Simulation summary

GdCrF₆ [R3̄] by r2SCAN+U shifted to the HSE06 gap => refractive index at long wavelengths 1.49, electronic permittivity 2.23, refractive index at 589 nm 1.50, birefringence at long wavelengths 0.007, birefringence at 589 nm 0.007, Abbe number 71
Ag₄Al₃GaTe₈ [Cm], uniaxial strain ε = -1.5% along [001] by HSE06 (remark: doubtful) => calculated band gap 0.3 eV
YCuS₂ [R3̄m] by r2SCAN => r2SCAN gap without the coupling 2.07 eV
calcium hexafluoroplatinate(IV) [P3̄1c] by r2SCAN => strongest infrared line 567 cm-1, strongest infrared line's intensity 481 km/mol, total infrared intensity 1954 km/mol, highest polar longitudinal frequency 648 cm-1
Ga2PbAt6 [R3] by r2SCAN+rVV10 => formation energy -0.4 eV per atom
Sc₃Cu₄Ge₂ [P6̄2m] by r2SCAN => plasma frequency 3.98 eV, rms Fermi velocity 4.62 ×10⁵ m/s, resistivity times mean free path 14.8 ×10⁻¹⁶ Ω m², lowest plasma frequency 3.49 eV, highest plasma frequency 4.80 eV, resistivity times mean free path along best axis 9.59 ×10⁻¹⁶ Ω m²
LiSc₃S₄ [R3̄m] by r2SCAN+rVV10 => least plasma energy over polarisations 1.59 eV, ratio of the second-greatest to the greatest of the three principal plasma energies 1, share of sunlight that a flat surface absorbs 50 %, transmittance of daylight through a film 10 nm thick 88 %, plasmonic quality −ε1/ε2 at 633 nm 0.17, reflectance at 633 nm 24 %
KNbO(SeO3)2 [Cmc21] by r2SCAN+rVV10 => electron mass within layers 1.9 m_e, electron density of states mass 6.3 m_e, effective density of conduction states at 300 K 4e+20 per cm³, distance to the next conduction band 0.01 eV, hole mass 3.1 m_e, hole mass within layers 3.2 m_e
film of cubic LaPd₃ (111) on rhombohedral B (101̄1) by r2SCAN+rVV10 with HSE06 band edges (remark: this method failed a lab check: a barrier's change between two metals on one substrate) => electron barrier 1.65 eV, hole barrier 0.40 eV
Al₂SiSe [I4̄2d], absolute temperature 600 K by r2SCAN => lattice thermal conductivity within one 100 nm grain (a) 5.2 W/(m K), lattice thermal conductivity within one 100 nm grain (b) 5.2 W/(m K), lattice thermal conductivity within one 100 nm grain (c) 4.6 W/(m K)
lanthanum ditelluride [P4/nmm] by r2SCAN with spin–orbit coupling (remark: The undoped crystal's own electrons and holes change the coefficient by 10 μV/K or more up to 10²⁰ per cm³ at 300 K, up to 10²¹ at 600 K and up to 10²¹ at 900 K, and the second set's often at heavier doping and lower temperature too. Those values hang on the overlap, and on giving electrons and holes the same relaxation time. r2SCAN can close a real gap) => undoped conductivity over relaxation time (a, 300 K) 620 ×10¹⁸ per Ω m s, undoped conductivity over relaxation time (a, 600 K) 610 ×10¹⁸ per Ω m s, undoped conductivity over relaxation time (a, 900 K) 610 ×10¹⁸ per Ω m s
Ba₂Au₃Sn₄As [P4̄m2], neutral Au interstitial, supercell size: 30 atoms, reference: pure elements by PET-OMAD-S (machine-learned potential) => formation energy 0.6 eV
MgCdZn₅O₇ [R3m] by LDA => electron effective mass 0.17 electron masses
CdSb2 [I4122] by optB88-vdW => density of states within about 0.2 eV of the Fermi level 0.189 states/eV per atom
Li₆Nb₂O₇ [P1̄] by r2SCAN shifted to the HSE06 gap => calculated onset above band gap 0.24 eV, onset of direct absorption at 10 per μm 3.26 eV, direct absorption at 589 nm 1.5 per μm, efficiency of an ideal solar cell 0.5 μm thick by direct absorption 23.3 %
CdZnSe₂ [P4̄m2] by r2SCAN and r2SCAN+rVV10 => refractive indices for light polarised (across c) 2.546, refractive indices for light polarised (along c) 2.555
Ti₄AlGeN₂ [P6̄m2] by SOGGA11 => volume 13 Å³ per atom
KCu₂Br₂Cl [Cmcm] by r2SCAN with spin–orbit coupling => valence spin splitting 0.00 meV, valence spin splitting coefficient α 0.00 eV Å, conduction spin splitting 0.00 meV, conduction spin splitting coefficient α 0.00 eV Å
Co₃Rh [Pm3̄m] by r2SCAN with spin–orbit coupling => orbital moments (spins along a, Co) 0.078 μB, orbital moments (spins along a, Rh) 0.051 μB
Ag4In4Te7Se [P1] by MACE-MPA-0 (machine-learned potential) => bulk modulus 34 GPa
(100)-oriented GeSiB₅ surface [Cm] by r2SCAN+rVV10 (remark: may be polar) => surface energy 2.4 J/m²
Si₀.₈₇₅Cr₀.₁₂₅Se₂ [P2₁/c], random alloy by r2SCAN+rVV10 => volume 27 Å³ per atom
Mn₃CoAs₂ [P4̄m2] by r2SCAN => states at the Fermi level per eV per atom of its element (Mn 3d) 0.22, states at the Fermi level per eV per atom of its element (Co 3d) 0.75, states at the Fermi level per eV per atom of its element (As 4s) 0.008, states at the Fermi level per eV per atom of its element (As 4p) 0.079
NaTaN₂ [Fd3̄m] by r2SCAN => bulk modulus 183 GPa